Computed values

Task: estimate the the RPA on formation and cohesion (on r2SCAN's orbitals) result for Ti3InC2 (titanium indium carbide) in P6_3/mmc, hexagonal (remark: from hcp Ti and fcc In).
Answer: energy of formation from the elements within the RPA -0.82 eV atom⁻¹